Computed values

At the HSE06 level, the yttrium scandium vanadium oxide YScV₂O₈ (I4̄) (+1.5% (001) biaxial strain) shows a theoretical band gap of 4.05 eV.
At the r2SCAN+rVV10 level, the ZrSiTe–monolayer phosphorene interface shows a unrelaxed work of separation of 0.313 J/m², a spacing of 3.472 Å, a work function of the contact of 4.895 eV and a change of vacuum level on adding the sheet of 0.019 eV.
According to r2SCAN+U, the copper nickel oxide Cu₂NiO₃ (Pmmn) has a density of 6.61 g/cm³ and an energy above competing phases of 32 meV/atom.
At the r2SCAN+U level, the chromium tantalum oxide CrTaO₄ (P2/c) shows a quadrupole coupling size (Ta) of 1266 MHz and a highest NQR line (Ta) of 269 MHz.
At the TM level, Sb₂SnSe₅ (P1) shows a theoretical band gap of 1.12 eV.
At the r2SCAN+rVV10 level, the strontium gallium arsenide SrGaAs (Pnma) shows an elastic constant (C44) of 25.0 GPa, an elastic constant (C55) of 28.9 GPa and an elastic constant (C66) of 41.6 GPa.
According to r2SCAN with HSE06 band edges, N replacing O (NO) in ordered Hf₀.₅Ti₀.₅O₂ (P2/c) (Wyckoff position 4g (0.25, 0.44, 0.99), chemical potential limit giving the lowest defect formation energy) (remark: further charges may be stable) has a formation energy with Fermi level in mid gap of 1.89 eV.
According to r2SCAN shifted to the HSE06 gap, the sodium cobalt niobium selenide NaCoNbSe₃ (P2₁/m) has a refractive index at long wavelengths of 3.40, an electronic permittivity of 11.5, a refractive index at 589 nm of 3.39, a birefringence at long wavelengths of 0.960, a birefringence at 589 nm of 1.520 and an onset of direct absorption at 1 per μm of 1.12 eV.
According to r2SCAN, the Sc-Hf-Fe compound Sc₂HfFe (Cmcm) has a mean Bader charge (Sc) of 1.25 e, a mean Bader charge (Hf) of -0.24 e and a mean Bader charge (Fe) of -2.27 e.
At the HSE06 level, Li3Sr2NbN4 (Pnnm) shows an electronic permittivity of 5.00, a refractive index of 2.24, a birefringence of 0.059, a reflectance below the gap of 0.146 and an electronic polarisability of 18.5 Å³ per formula unit.
According to r2SCAN, CrP2 (C2/m) has a field gradient Vzz (Cr) of 4.85 ×10²¹ V/m², a field gradient's asymmetry (Cr) of 0.82, a quadrupole coupling size (Cr) of 17.6 MHz and a highest NQR line (Cr) of 9.73 MHz.
According to r2SCAN, Ca₃Cu₂O₄F₂ (I4/mmm) has a Neel temperature of 271 K, a mean field temperature of 453 K, a Curie Weiss temperature of -318 K, a magnon bandwidth of 568 meV and a fastest magnon speed of 180 km/s.
According to r2SCAN+rVV10, C16H18O3 (P21) has a shear modulus of 8.0 GPa, a Young's modulus of 20.4 GPa, a Poisson ratio of 0.27, a density of 1.44 g/cm³, a hydrostatic bulk modulus of 14.4 GPa and a universal anisotropy index of 1.6.
At the r2SCAN level, the potassium silver oxide KAg₃O₂ (Ibam) shows a field gradient Vzz (K) of 1.46 ×10²¹ V/m², a field gradient's asymmetry (K) of 0.43, a quadrupole coupling size (K) of 2.14 MHz, a highest NQR line (K) of 1.10 MHz, a field gradient Vzz (O) of -5.91 ×10²¹ V/m² and a field gradient's asymmetry (O) of 0.77.
According to r2SCAN, the (0 0 1) facet of copper vanadium oxide Cu₃VO₄ (I4̄2m) (outermost layer half a layer of Cu, subsurface 2 O) has an outer atoms move out from slab middle (Cu) of -0.78 Å.
According to r2SCAN, the barium platinum copper germanide Ba₂Pt₃CuGe₄ (P4̄m2) has a states at the Fermi level per eV per atom of its element (Ba 5d) of 0.52, a states at the Fermi level per eV per atom of its element (Pt 5d) of 0.31, a states at the Fermi level per eV per atom of its element (Cu 3d) of 0.18, a states at the Fermi level per eV per atom of its element (Ge 4s) of 0.048 and a states at the Fermi level per eV per atom of its element (Ge 4p) of 0.58.
According to r2SCAN, CsNaLiTaS₄ (I4̄) has a lowest optical phonon at the zone centre (negative if imaginary) of 54.63 cm⁻¹, a mean electronic relative permittivity of 3.777, a long-wavelength refractive index (mean over directions) of 1.944 and a birefringence (extraordinary less ordinary index) of 0.039.
At the PBEsol level, the Pt-Ni compound PtNi₃ (I4/mmm) (ferromagnetically ordered) shows a formation energy of -0.07 eV/atom.
According to HSE06, a neutral O self-interstitial (Oᵢ) in B-Ta₂O₅ (28-atom supercell) has a theoretical widest gap near the Fermi level of 4.411 eV and a theoretical gap between filled and empty levels of 4.411 eV. In experiments on undoped Ta2O5 (phase not stated), the band gap is 3.9 eV.
According to r2SCAN+rVV10, P6/mmm NbB2(0001) on Amm2 BaTiO3(010) has a shortest distance across of 1.97 Å and an interface dipole of 1.01 eV.
According to r2SCAN, the vanadium carbide V₃C₂ (R3̄c) has a phonon energy below which half of the resistivity at 77 K lies of 22 meV.
At the PET-MAD-S 1.6 (machine-learned potential) level, TiRuRhMg (F-43m) (remark: without LO-TO splitting) shows a highest zone-center phonon frequency of 313 cm-1.
According to r2SCAN, KAuO2 (P21/c) has a shear modulus of 24 GPa and a Young's modulus of 64 GPa.
According to r2SCAN, the Ti₂BO (011̄8) surface (R3̄m) has a work function of 3.37 eV.
At the r2SCAN+rVV10 level, ScOCl (Pmmn) shows a quadrupole coupling size (O) of 0.139 MHz, a highest NQR line (O) of 0.038 MHz, a field gradient Vzz (Cl) of -3.00 ×10²¹ V/m², a field gradient's asymmetry (Cl) of 0.60, a quadrupole coupling size (Cl) of 5.93 MHz and a highest NQR line (Cl) of 3.14 MHz.
According to LDA, the Ca-Zn-In compound Ca₄Zn₃In (I4/mmm) (remark: doubtful: it includes the strain energy of another functional's geometry) has a formation energy of -0.25 eV/atom.
According to r2SCAN+rVV10, the lanthanum nitride La₂N (P3̄m1) has a resistivity times mean free path along worst axis of 34.2 ×10⁻¹⁶ Ω m².
According to r2SCAN, the La-Pt-In-Sn compound La₂Pt₄In₃Sn (P4̄m2) has an electrons per atom (filled shells, In 5s) of 1.2, a band centre from the Fermi level (filled shells, In 5s) of -6.08 eV, an electrons per atom (filled shells, In 5p) of 2.1, a band centre from the Fermi level (filled shells, In 5p) of -3.06 eV, an electrons per atom (filled shells, Sn 5s) of 1.3 and a band centre from the Fermi level (filled shells, Sn 5s) of -7.79 eV.
According to HSE06, the barium thorium nitride BaThN₂ (R3̄m) has a theoretical band gap of 0.97 eV.
According to r2SCAN+rVV10, Rb₂Hg₂Te₂Se (C2/m) has a volume of 36.1 Å³/atom.
According to r2SCAN+rVV10, C₂₁H₄₀N₈O₁₁ (P1) has an energy above hull of 109 meV/atom, a cohesive energy of 4.52 eV/atom and a density of 1.45 g/cm³.
At the r2SCAN level, the La-Ag-Au compound La₃Ag₄Au₄ (Immm) shows a width of hyperbolic range of 0.00 eV and a mean interband ε2 from 800 to 2500 nm of 41.